We ran perturbation theory (r2SCAN) on α-Zn₃P₂ (P4₂/nmc, tetragonal) (temperature: 900, bands: hse06, carriers: holes, doping: 19) and found that its clamped-ion permittivity ε∞ used for AMSET transport calculations is 11.6.